Calculated properties

We ran r2SCAN+U+rVV10 on KCrVBr6 (P-31c) and found that its energy above hull is 28 meV/atom and its density is 3.78 g/cm³.
When Fe2Cu4Y2Sr4O15 (Fmmm) is calculated with r2SCAN+U, the energy above hull is 36 meV/atom and the density is 5.71 g/cm³.
We ran r2SCAN+rVV10 on Sr3AsN (P21/m) and found that its energy above hull is 130 meV/atom, its cohesive energy is 3.75 eV/atom and its density is 3.75 g/cm³.
Measurements on Mg3(PO4)2 (P21/c) find a density of 2.76 g/cm³ (farringtonite, calculated from X-ray cell). When farringtonite magnesium phosphate is calculated with r²SCAN, the energy above hull is 0.0 meV/atom, the cohesive energy is 5.52 eV/atom and the density is 2.76 g/cm³.
We ran r2SCAN+rVV10 on AgK3Rb2P2 (P63/mmc) and found that its energy above hull is 25 meV/atom, its cohesive energy is 2.20 eV/atom and its density is 2.81 g/cm³.
We ran r2SCAN+U on Mo3YBa4O12 (Immm) and found that its energy above hull is 17 meV/atom and its density is 6.51 g/cm³.
When ordered Cs0.5Na0.5C (Pbcm) is calculated with r²SCAN, the energy above hull is 167 meV/atom, the cohesive energy is 4.13 eV/atom and the density is 3.19 g/cm³.
We ran r2SCAN+rVV10 on C17H14ClCuN5O2 (P-1) and found that its energy above hull is 237 meV/atom, its cohesive energy is 5.09 eV/atom and its density is 1.74 g/cm³.
When Na2Os4O19Se4 (P-1) is calculated with r²SCAN, the energy above hull is 0.0 meV/atom, the cohesive energy is 4.50 eV/atom, the density is 6.21 g/cm³ and the formation energy with spin-orbit coupling is -1.101 eV/atom.
We ran r²SCAN on OsBaK2O5 (Immm) and found that its energy above hull is 0.0 meV/atom, its cohesive energy is 4.79 eV/atom, its density is 5.62 g/cm³ and its formation energy with spin-orbit coupling is -1.897 eV/atom.
When MnAgKI4 (I-4) is calculated with r2SCAN+U+rVV10, the energy above hull is 63 meV/atom, the density is 4.32 g/cm³ and the formation energy with spin-orbit coupling is -0.847 eV/atom.
We ran r2SCAN+rVV10 on Tl2Sr(TeO3)2 (C2/m) and found that its energy above hull is 76 meV/atom, its cohesive energy is 4.08 eV/atom, its density is 6.45 g/cm³ and its formation energy with spin-orbit coupling is -1.428 eV/atom.
When VMn3O6 (Cmc21) is calculated with r2SCAN+U, the energy above hull is 44 meV/atom and the density is 4.46 g/cm³.
We ran r2SCAN+rVV10 on C14H14CuN2O6 (P-1) and found that its energy above hull is 227 meV/atom, its cohesive energy is 4.97 eV/atom and its density is 1.70 g/cm³.
We ran r²SCAN on K2TiSi3O9 (R3) and found that its energy above hull is 5 meV/atom, its cohesive energy is 6.03 eV/atom and its density is 2.73 g/cm³.
We ran r2SCAN+U+rVV10 on RbTlMn2Br8 (P-3) and found that its energy above hull is 73 meV/atom, its density is 4.51 g/cm³ and its formation energy with spin-orbit coupling is -1.090 eV/atom.
When Al2TeO6 (P42/mnm) is calculated with r²SCAN, the energy above hull is 0.0 meV/atom, the cohesive energy is 5.32 eV/atom, the density is 5.32 g/cm³ and the formation energy with spin-orbit coupling is -2.372 eV/atom.
We ran r2SCAN+U+rVV10 on MoTl2RbBr8 (P2/m) and found that its energy above hull is 72 meV/atom, its density is 5.19 g/cm³ and its formation energy with spin-orbit coupling is -0.911 eV/atom.
We ran r2SCAN+rVV10 on Tl2AuTaS4 (Fddd) and found that its energy above hull is 64 meV/atom, its cohesive energy is 4.31 eV/atom, its density is 7.21 g/cm³ and its formation energy with spin-orbit coupling is -0.616 eV/atom.
We ran r2SCAN+U on TaNiLaSrO6 (F-43m) and found that its energy above hull is 49 meV/atom, its density is 7.44 g/cm³ and its formation energy with spin-orbit coupling is -3.057 eV/atom.
We ran r2SCAN+rVV10 on Ba8P3N (C222) and found that its energy above hull is 65 meV/atom, its cohesive energy is 3.66 eV/atom and its density is 3.85 g/cm³.
When CuAsTeSe (R3m) is calculated with r2SCAN+rVV10, the energy above hull is 138 meV/atom, the cohesive energy is 3.08 eV/atom, the density is 5.64 g/cm³ and the formation energy with spin-orbit coupling is 0.022 eV/atom.
When CsHF (I4/mmm) is calculated with r2SCAN+rVV10, the energy above hull is 36 meV/atom, the cohesive energy is 3.24 eV/atom and the density is 3.83 g/cm³.
We ran r2SCAN+rVV10 on PdAg2Br2Cl2 (Cmce) and found that its energy above hull is 18 meV/atom, its cohesive energy is 2.88 eV/atom and its density is 5.36 g/cm³.
We ran r²SCAN on Mn2Sr2O4Te (Pnma) and found that its energy above hull is 0.0 meV/atom, its cohesive energy is 5.03 eV/atom, its density is 4.97 g/cm³ and its formation energy with spin-orbit coupling is -2.392 eV/atom.
When GeTeCl2 (Pnna) is calculated with r2SCAN+rVV10, the energy above hull is 36 meV/atom, the cohesive energy is 3.00 eV/atom, the density is 3.56 g/cm³ and the formation energy with spin-orbit coupling is -0.703 eV/atom.
When Np2BrF6 (C2/m) is calculated with r2SCAN+U, the energy above hull is 61 meV/atom and the density is 7.65 g/cm³.
We ran r²SCAN on NpLi2S3 (C2/m) and found that its energy above hull is 0.0 meV/atom, its cohesive energy is 4.45 eV/atom, its density is 4.79 g/cm³ and its formation energy with spin-orbit coupling is -1.719 eV/atom.
We ran r²SCAN on PtGeTe (Pbca) and found that its energy above hull is 0.0 meV/atom, its cohesive energy is 4.45 eV/atom, its density is 10.29 g/cm³ and its formation energy with spin-orbit coupling is -0.487 eV/atom.
When PaCd2Na3S6 (C2/m) is calculated with r²SCAN, the energy above hull is 17 meV/atom, the cohesive energy is 3.84 eV/atom, the density is 4.55 g/cm³ and the formation energy with spin-orbit coupling is -1.391 eV/atom.
When C14H14O6 (P-1) is calculated with r2SCAN+rVV10, the energy above hull is 226 meV/atom, the cohesive energy is 5.00 eV/atom and the density is 1.53 g/cm³.
We ran r2SCAN+rVV10 on Rb2NaAlSb2 (Ibam) and found that its energy above hull is 0.0 meV/atom, its cohesive energy is 2.63 eV/atom, its density is 3.78 g/cm³ and its formation energy with spin-orbit coupling is -0.611 eV/atom.